Computed values

crystal & symmetry & system & theory & remark & result & lab value \\
\hline
tetragonal V$_4$NiGa$_3$ & #115 & - & DFT (r2SCAN) & - & density 7.23 g cm⁻³; E$_{hull}$ (compound itself excluded from the hull) 45 meV per atom; atomization energy per atom 4.26 eV atom⁻¹; total density of states (TDOS) at E$_F$ 0.67 per eV per atom & - \\
cubic KRaEuWO$_6$ & #216 & - & DFT (r2SCAN) & - & E_above_hull 1 meV per atom; atomization energy per atom 5.71 eV atom⁻¹; density 7.62 g cm⁻³; formation enthalpy with spin-orbit coupling -2.759 eV atom⁻¹ & - \\
triclinic C$_{10}$H$_{20}$CaN$_2$O$_8$S$_2$ & #2 & - & r2SCAN+rVV10 & - & m$_e$* (8° from [001]) 3.0 m₀; electron effective mass at 9° from the normal to the ac plane 7.9 m₀; electron effective mass at 2° from the normal to the bc plane 17 m₀ & - \\
Am2TaVO6 & P21/c & - & r2SCAN+U & - & formation energy -3.13 eV atom⁻¹ & - \\
triclinic Cu$_5$O$_2$(PO$_4$)$_2$ & #2 & - & DFT (r2SCAN) & - & ω$_{max}$ 1171 cm⁻¹; highest long-wavelength LO phonon frequency ω$_{LO}$ 1171 cm⁻¹; mean phonon frequency 426 cm⁻¹; Debye temperature θ$_D$ from the average phonon frequency 818 K; max. phononic bandgap width 226 cm⁻¹; ZPE 79.3 meV per atom & - \\
monoclinic BaHBrCl & #6 & - & PET-OMat-S (machine-learned potential) & - & formation energy -1.91 eV atom⁻¹ & - \\
H2MgF4 & C2/m & - & HSE06+BSE & - & binding energy of the lowest zero-momentum exciton 1.616 eV; energy of the first bright exciton 7.790 eV; refractive index at 589 nm including excitonic effects 1.437 & - \\
tetragonal CuMgPdF$_6$ & #102 & - & DFT (r2SCAN) & - & shortest Cu–F distance 1.93 Å; shortest Mg–F distance 1.96 Å; shortest Pd–F distance 2.11 Å & - \\
amorphous Al0.8Ga0.2O1.29N0.14 on GaN & - & - & dielectric-dependent PBE0 & a learned potential made the glass & theoretical insulator bandgap E$_g$ 6.119 eV & - \\
cubic YB$_{12}$(100)/triclinic HfZrO$_4$(001) [baddeleyite (001)] junction & - & - & r2SCAN+rVV10 & - & shortest nearest-neighbor distance across the interface 1.50 Å; interface dipole 1.08 eV & - \\
tetragonal MnCo$_3$Ga$_4$(100) surface & #123 & terminated by 4 Ga, with MnCo$_3$ beneath & DFT (r2SCAN) & - & work function Φ 3.99 eV & - \\
tetragonal TaMo & #129 & - & DFT (r2SCAN) & - & electronic density of states at the Fermi level N(E$_F$) 0.65 per eV per atom & - \\
orthorhombic Cd$_4$OS$_3$ & #31 & - & r2SCAN shifted to the HSE06 gap & - & theoretical optical absorption onset relative to E$_g$ 0.06 eV; direct optical absorption onset E$_{onset}$ at 10 μm⁻¹ 3.07 eV; linear absorption coefficient (direct transitions, 589 nm) 4.8 per μm; η$_{max}$ of an ideal 0.5 μm thick solar cell (direct transitions only) 25.7 % & - \\
Ba3Al2S6 & C2/c & at 600 K & r2SCAN+rVV10 & - & lattice thermal conductivity κ$_L$ in the a direction 0.76 W/(m·K); κ$_{lat}$ (b axis) 0.50 W/(m·K); lattice thermal conductivity along the c axis 0.64 W/(m·K) & - \\
orthorhombic Nb$_5$Ir & #65 & in the V$_5$Ir lattice & r2SCAN+SOC & - & near-Fermi-level density of states (DOS, window half-width ≈ 0.2 eV) 0.581 states/eV per atom & - \\
triclinic NbSeO$_5$ & #1 & - & r2SCAN and r2SCAN+rVV10 & - & total (electronic + ionic) dielectric constant 22.6 & - \\
B6C & R-3m & electrons & r2SCAN + spin-orbit coupling & The undoped crystal's own electrons and holes change the coefficient by 10 μV/K or more up to 10²⁰ per cm³ at 300 K, up to 10²⁰ at 600 K and up to 10²¹ at 900 K, and the second set's often at heavier doping and lower temperature too. Those values, of which some even have their sign reversed, hang on the overlap, and on giving electrons and holes the same relaxation time. r2SCAN can close a real gap & peak thermoelectric power factor per relaxation time at 300 K 1.4 ×10¹⁰ W/(m K² s); peak thermoelectric power factor per relaxation time at 600 K 3.9 ×10¹⁰ W/(m K² s); peak thermoelectric power factor per relaxation time at 900 K 4.5 ×10¹⁰ W/(m K² s) & - \\
NiP$_3$/Si(100) stack & - & - & r2SCAN with HSE06 band edges & this method failed its lab check & Schottky barrier Φ$_n$ 0.30 eV; Schottky barrier Φ$_p$ 0.81 eV & - \\
crystalline Tc/a-HfSiO$_4$ & - & - & DFT (r2SCAN) & a learned potential made the glass & vacuum work function of the electrode cleaved from the insulator 4.722 eV; rigid work of separation 1.526 J/m2 & - \\
hexagonal IrSCl & #186 & - & vdW-DF-cx & - & theoretical VBM–CBM gap 1.54 eV & - \\
monoclinic Sr$_3$Ac$_2$N$_4$ & #12 & - & DFT (r2SCAN) & - & formation energy -0.90 eV atom⁻¹ & - \\
tetragonal ZrV$_2$B$_2$ & #139 & - & DFT (r2SCAN) & - & imaginary dielectric function ε$_2$ (interband only) at 0.5 eV 49; imaginary dielectric function ε$_2$ (interband only) at 0.75 eV 33; imaginary dielectric function ε$_2$ (interband only) at 1 eV 26; imaginary dielectric function ε$_2$ (interband only) at 1.25 eV 27; imaginary dielectric function ε$_2$ (interband only) at 1.5 eV 20; imaginary dielectric function ε$_2$ (interband only) at 2 eV 21 & - \\
hexagonal SiTe (silicon monotelluride) & #186 & - & BEEF-vdW & - & near-Fermi-level density of states (DOS, window half-width ≈ 0.2 eV) 0.259 states/eV per atom; Fermi-surface average of v$_F$ 2.562 10⁵ m/s; energy relative to the Cmc21 phase 438.9 meV per atom & - \\
monoclinic YAs$_3$S$_6$ & #11 & - & r2SCAN+rVV10 & - & electron effective mass for density of states calculations 1.3 m₀; N$_C$ (300 K) 3.7e+19 cm⁻³; gap to the next-higher conduction band 0.02 eV; m$_h$* 1.7 m₀; hole DOS effective mass 2.7 m₀; effective density of states at the valence band edge at 300 K 1.1e+20 cm⁻³ & - \\
tetragonal Pb$_4$MgSeS$_4$ & #87 & - & r2SCAN+rVV10 & - & lowest zone-center optical phonon frequency 45 cm⁻¹; highest Γ-point phonon frequency including LO–TO splitting 276 cm⁻¹; average frequency of the IR-active modes 59 cm⁻¹ & - \\
tetragonal KSbF$_6$ (potassium hexafluoroantimonate(V)) & #132 & holes & r2SCAN + spin-orbit coupling & The holes are so heavy that they may hop rather than move in bands, which the calculation assumes & peak thermoelectric power factor per relaxation time at 300 K 8.3 ×10¹⁰ W/(m K² s); peak thermoelectric power factor per relaxation time at 600 K 7.8 ×10¹⁰ W/(m K² s); peak thermoelectric power factor per relaxation time at 900 K 7.5 ×10¹⁰ W/(m K² s) & - \\
cubic yttrium(III) oxide & #206 & non-spin-polarized & DFT (r2SCAN) & - & theoretical minimum direct energy gap 4.70 eV & Y2O3 (Ia-3): band gap = 5.6 eV (approximate value) \\
monoclinic Ba$_5$SrO$_6$ & #12 & vacancy-mediated Ba self-diffusion, ion charge: 2, path: the easiest & HSE06 on a learned potential's paths & - & activation barrier for hopping 1.26 eV & - \\
trigonal Rb$_3$AcPu$_2$O$_9$ & #164 & - & DFT (r2SCAN) & - & E_above_hull 56 meV per atom; atomization energy per atom 5.19 eV atom⁻¹; density 7.19 g cm⁻³; formation enthalpy with spin-orbit coupling -2.730 eV atom⁻¹ & - \\
VMn2NiP2 & Pmc21 & - & PBEsol+DMFT at 600 K with a fixed double counting, paramagnetic & - & DMFT spectral gap in the paramagnetic state 0.0 eV; highest DMFT-calculated instantaneous local moment along the quantization axis 3.30 μB; DMFT persistent local moment 3.03 μB & - \\
monoclinic Na(H$_3$PO$_4$)(HSO$_4$) & #4 & - & r2SCAN and r2SCAN+rVV10 & - & maximum polar LO phonon wavenumber 3177 cm⁻¹ & - \\
amorphous Si–La–Zr–O–N (30.3 at.% Si, 5.7 at.% La, 1.9 at.% Zr, 40.4 at.% O and 21.7 at.% N) & - & - & r2SCAN+rVV10 & a learned potential made the glass & harmonic specific heat at 100 K 0.192 kJ/(kg K); harmonic specific heat at 150 K 0.306 kJ/(kg K); harmonic specific heat at 200 K 0.403 kJ/(kg K); harmonic specific heat at 250 K 0.485 kJ/(kg K); harmonic specific heat at 300 K 0.554 kJ/(kg K); harmonic specific heat at 400 K 0.656 kJ/(kg K) & - \\